Q: What does rev-vdW-DF2 give for GeI2 (R-3m)?
A: The magnetic moment is 0.00 μB/atom.

Q: What does PBE give for ScCrFeB6 (Pmma)?
A: The formation enthalpy is -0.58 eV atom⁻¹.